DFT results

strontium lutetium niobium oxide (Sr₂LuNbO₆) (P2₁/c, no. 14), at 300 kelvin by r2SCAN meta-GGA => phonon frequency at which cumulative κ_lat reaches 50% of the total 60 cm-1, phonon frequency at which cumulative κ_lat reaches 90% of the total 175 cm-1